AgAlGeS4 (space group I-4), +2% uniaxial strain along [001]
functional: r²SCAN
calculated band gap: 2.6 eV

sodium aluminum oxide NaAlO2 (space group No. 33)
functional: r²SCAN
second-order elastic constant C44: 64.8 GPa
second-order elastic constant C55: 33.7 GPa
second-order elastic constant C66: 64.6 GPa

CrO3H3 (space group No. 148)
functional: r2SCAN+U
ΔE_hull: 0.0 meV per atom
mass density: 3.30 g/cm3
experimental value: CrO3H3 (amorphous): density = 2.9 g/cm³

Zr3CoAl2C (space group Fd-3m)
functional: r²SCAN
G-modulus: 105 GPa
Young's modulus: 259 GPa
negative ratio of transverse to axial strain: 0.23
mass density: 6.00 g/cm3
incompressibility K: 160 GPa
A^U: 0.00

calcium palladium aluminum silicide Ca2Pd4AlSi3 (space group No. 115)
functional: r²SCAN
electron occupation of the 4d subshell per palladium atom: 9.3
normalized first moment of the occupied Pd 4d projected density of states about EF: -4.01 eV
electron occupation of the 3p subshell per aluminum atom: 2.3
normalized first moment of the occupied Al 3p projected density of states about EF: -3.34 eV
electron occupation of the 3p subshell per silicon atom: 3.1
normalized first moment of the occupied Si 3p projected density of states about EF: -3.30 eV

intermetallic Sm3Co6Sn5 (space group No. 71)
functional: r²SCAN
density of states at the Fermi level: 0.66 per eV per atom

ErCsP2O7 (space group No. 14)
functional: r²SCAN
remark: 4f levels left out
ΔE_hull: 0.0 meV per atom
mass density: 4.32 g/cm3

La2BaGe2S8 (space group No. 9)
functional: r2SCAN and r2SCAN+rVV10
index of refraction (polarization at polar angle 68° from z, azimuth 0° from x): 2.262
n (E ∥ b): 2.280
index of refraction (polarization at polar angle 22° from z, azimuth 180° from x): 2.326